First-principles data

crystal	space group	method	result
Pd₃Co₇	No. 12	r²SCAN	volume of the conventional unit cell (20 atoms) 245.2 Å³; volume per atom 12.26 Å³
TiTa₂Rh	No. 99	r²SCAN	volume of the conventional unit cell 65.76 Å³; number of atoms in the cell 4; volume per atom 16.44 Å³